Calculated properties

With GGA-PBEsol, we obtain for HfPdSi in Pnma a volume of the unit cell of 189.8 Å³, a number of atoms in the cell of 12 and a volume per atom of 15.82 Å³.